Computed values

At the MACE-MPA-0 (machine-learned potential) level, orthorhombic ZnMg$_{2}$S$_{2}$Se in Cmc2$_{1}$, no. 36 shows a unit cell volume (24 atoms) of 563.4 Å³ and a volume per atom of 23.48 Å³.

At the r2SCAN meta-GGA level, orthorhombic AlCaSi in Pnma, no. 62 shows a unit-cell volume of 261.0 Å³ and a number of formula units Z of 4.

According to r2SCAN+SOC, tetragonal NbSiAs in P4/nmm, no. 129 has a cell volume of 97.21 Å³, a number of atoms in the cell of 6 and a volume per atom of 16.20 Å³.

At the PBE+D3 level, tetragonal HgK$_{2}$O$_{2}$ in I4/mmm, no. 139 shows a unit-cell volume of 218.6 Å³ and a number of formula units Z of 2.

At the r2SCAN+rVV10 level, monoclinic RbHC$_{4}$O$_{4}$Cl$_{6}$ in C2/c, no. 15 shows a unit cell volume (Z = 4) of 1153 Å³.

According to r2SCAN+U, Li2TiVO5 in P4/nmm has a unit cell volume of 199.1 Å³ and a number of formula units Z of 2.

At the r2SCAN+U level, BaCo4SnO7 in F-43m shows a volume of the unit cell (Z = 4) of 673.9 Å³.

At the r2SCAN meta-GGA level, HfNb2In in P4/mmm shows a unit-cell volume of 78.12 Å³ and a number of formula units Z of 1.

At the GGA-PBE level, orthorhombic BaSiOSe$_{2}$ in P2$_{1}$2$_{1}$2$_{1}$, no. 19 shows a unit cell volume (20 atoms) of 538.0 Å³.

According to r2SCAN meta-GGA, ZrHfO$_{4}$ in R$\bar{3}$m, no. 166 has a cell volume V (hexagonal axes) of 194.6 Å³ and a number of atoms in the cell of 18.

At the r2SCAN meta-GGA level, tetragonal WTa$_{2}$C$_{2}$ in I4/mmm, no. 139 shows a unit cell volume of 123.4 Å³ and a number of formula units Z of 2.

At the r2SCAN meta-GGA level, tetragonal Sr$_{2}$H$_{2}$Se in I4/mmm, no. 139 shows a unit cell volume of 202.6 Å³ and a number of atoms in the cell of 10.

According to rMS-RPBEl, monoclinic Al$_{2}$TeSe in C2, no. 5 has a unit cell volume of 541.8 Å³ and a number of atoms in the cell of 24.

According to r2SCAN+D3(BJ), trigonal Ga$_{3}$Se$_{2}$S in P3m1, no. 156 has a unit cell volume (Z = 2) of 281.1 Å³.

At the MACE-MPA-0 (machine-learned potential) level, tetragonal GeS$_{2}$ in P4$_{1}$2$_{1}$2, no. 92 shows a unit cell volume of 302.6 Å³ and a number of atoms in the cell of 12.

At the r2SCAN+rVV10 level, cubic Hg$_{3}$Te$_{2}$Cl$_{2}$ in I2$_{1}$3, no. 199 shows a unit cell volume of 807.2 Å³ and a number of atoms in the cell of 28.